When Ni2Zn3Ge (space group Fd-3m, #227) is calculated with r2SCAN, the average linear thermal expansivity at T = 300 K is 16.0 10⁻⁶/K, the average linear thermal expansion coefficient between 300 and 1000 K is 16.7 10⁻⁶/K, the fully quasi-harmonic thermal expansion coefficient at 300 K is 17.7 10⁻⁶/K, the electronic thermal expansion coefficient αel is 0.1 10⁻⁶/K, the mode-averaged Grüneisen parameter ⟨γ⟩ at T = 300 K is 2.16 and the thermal pressure coefficient at 300 K is 6.6 MPa/K.